| formula | symmetry | method | result |
|---|---|---|---|
| CrMo₂ | No. 164 | GGA-PBEsol | conventional cell volume (3 atoms) 42.19 Å³ |
| CaSrTe₂ | No. 62 | GGA-PBE | cell volume V 568.0 Å³; number of formula units Z 4; volume per atom 35.50 Å³ |